Calculated properties

Q: What does MACE-MPA-0 (machine-learned potential) give for Mg4Ag3 (100) (space group I4/mmm) (t_film = 5.0 Å)?
A: The surface energy per unit area is 0.9 J m⁻².